Simulation summary

At the r2SCAN+rVV10 level, WRuCu (I4mm) (on the lattice of NbRuCu) shows a density of states within about 0.2 eV of the Fermi level of 0.649 states/eV per atom, a mean Fermi velocity of 2.612 10⁵ m/s, a spin polarisation near the Fermi level of 20.75 % and a largest spin moment on one atom of 0.471 μB.

According to HSE06, Sr<sub>3</sub>Ti<sub>2</sub>VO<sub>9</sub> (C2/m, #12) has a calculated band gap of 2.1 eV.

According to r2SCAN, a random solid solution of La<sub>3</sub>Ir<sub>0.5</sub>Nb<sub>0.5</sub>O<sub>7</sub> (Cmcm, #63) has a volume of 15 Å³ per atom.

According to r2SCAN, CuGa<sub>2</sub>AsTe<sub>2</sub> (I-4m2, #119) has a lattice thermal conductivity along a at 300 K by the Boltzmann equation in r2SCAN of 15.28 W/(m K), a lattice thermal conductivity along b at 300 K by the Boltzmann equation in r2SCAN of 15.28 W/(m K), a lattice thermal conductivity along c at 300 K by the Boltzmann equation in r2SCAN of 9.11 W/(m K), a free path beyond which half of the heat is carried at 300 K by the Boltzmann equation in r2SCAN of 112.2 nm, a mean lattice thermal conductivity with one isotope of each element at 300 K by the Boltzmann equation in r2SCAN of 13.61 W/(m K) and a share of the heat-carrying phonons' scattering that is by four-phonon collisions at 300 K by the Boltzmann equation in r2SCAN of 14.0 %.

At the r2SCAN level, Ir<sub>2</sub>RhAl<sub>3</sub> (Cmmm, #65) shows a volume of 13 Å³ per atom.

At the r2SCAN level, Sc<sub>3</sub>Mg<sub>8</sub> (R-3m, #166) shows an electrons outside the atoms per formula unit of 0.74.

At the r2SCAN+rVV10 level, a-Si<sub>0.56</sub>B<sub>0.44</sub>O<sub>x</sub>N<sub>y</sub> (N/(N+O) = 0.39) (remark: a learned potential made the glass) shows a density of 2.237 g/cm³, a Young's modulus of 87.3 GPa, a mean coordination of the cations of 3.51, a mean bond length of 1.577 Å and a formation energy of -1.99 eV/atom.

According to r2SCAN with HSE06 band edges, an aluminum dopant on a hafnium site in Hf<sub>3</sub>O<sub>3</sub>N<sub>2</sub> (Cm, #8) (Wyck. 2a, frac. coords. 0.73 0 0.88) has a transition level above valence band (0/-1) of 0.95 eV and a transition level below conduction band (0/-1) of 3.60 eV.

At the r2SCAN level, Fe6Ir2GaGe3 (I-4m2) shows a net moment of 0.0 μB per atom.

At the r2SCAN level, Ba<sub>3</sub>AlN<sub>3</sub> (P-1, #2) shows a shear modulus of 19 GPa and a Young's modulus of 49.4 GPa.

At the r2SCAN level, La<sub>5</sub>AgGa<sub>2</sub> (I4/mcm, #140) shows a nearest neighbours (Ga–Ga) of 2.56 Å, a nearest neighbours (La–Ga) of 3.18 Å and a nearest neighbours (La–Ag) of 3.33 Å.

At the r2SCAN+rVV10 level, BaLa<sub>2</sub>Te<sub>3</sub> (P-3m1, #164) shows a states at the Fermi level of 0.47 per eV per atom.

At the r2SCAN+rVV10 level, Cs2Te5 (Cmcm) (at 300 K) shows a cubic forces at classical thermal displacements percent of harmonic of 25, a four phonon percent of heat carrying phonons scattering of 11 and a tunnelling percent of conductivity of 19.

At the r2SCAN level, ScPt<sub>2</sub>Au (I-4m2, #119) shows an energy of formation of -0.9 eV per atom.

At the r2SCAN+rVV10 level, BaBiTe<sub>2</sub>F (P4/nmm, #129) shows an energy above hull of 43 meV/atom, a cohesive energy of 3.92 eV/atom, a density of 6.56 g/cm³ and a formation energy with spin-orbit coupling of -1.757 eV/atom.

According to r2SCAN, Zr2RuGe2 (C2/m) has a unscreened plasma energy of free electrons of 2.61 eV, a least unscreened plasma energy over polarisations of 2.40 eV, a lowest plasmon of 18.78 eV, a sunlight absorbed by an opaque piece of 48 %, a daylight through a 10 nm film of 23 % and a width of hyperbolic range of 0.00 eV.